* monoclinic Ba7B4S13(001) surface in #15, outermost layer a half-occupied layer of S, subsurface S, from the bulk band edges: HSE surface ionization energy 5.89 eV
* TaRhSn in F-43m, (110) surface, ending in TaRhSn over TaRhSn, from the bulk band edges: HSE surface ionization energy 5.06 eV